Computed values

TiTaP$_2$ (space group R$\bar{3}$m, rhombohedral) by r²SCAN -> volume of the conventional unit cell (hexagonal axes, 24 atoms) 402.5 Å³
Hg$_2$Be$_3$S$_4$Se (space group R3m, rhombohedral) by GGA-PBEsol -> volume of the conventional unit cell (hexagonal axes) 558.4 Å³, number of formula units Z 3
FePtNi$_6$ (space group Fm$\bar{3}$m, cubic) by GGA-PBEsol -> volume of the conventional unit cell 358.1 Å³, number of atoms in the cell 32
CaV$_2$O$_6$ (calcium metavanadate) (space group Pbcn, orthorhombic) by HSE06 -> volume of the conventional unit cell 408.2 Å³, number of formula units Z 4